Simulation summary

We ran HSE on AlZrHf2C4 (Pmmm, no. 47) and found that its unit-cell volume (Z = 1) is 96.77 Å³ and its volume per atom is 12.10 Å³.